| Formula | Symmetry | Case | Theory | Maximum figure of merit zT under electron doping at room temperature based on the computed lattice thermal conductivity |
|---|---|---|---|---|
| CaSc2Se4 | P2/m, no. 10 | - | derived from AMSET without the carriers' screening of phonons (r2SCAN's bands fitted to HSE06's, with spin-orbit coupling), and from the phonons' Boltzmann equation (r2SCAN+rVV10) | 0.02 |
| zirconium(IV) selenide | P-3m1, no. 164 | temperature: 300 | derived from AMSET without the carriers' screening of phonons (r2SCAN's bands fitted to HSE06's, with spin-orbit coupling), and from the phonons' Boltzmann equation (r2SCAN+rVV10) | 0.04 |
| CuAuAl2Te4 | I-4, no. 82 | temperature: 300 | derived from AMSET without the carriers' screening of phonons (r2SCAN's bands fitted to HSE06's, with spin-orbit coupling), and from the phonons' Boltzmann equation (r2SCAN+rVV10) | 0.12 |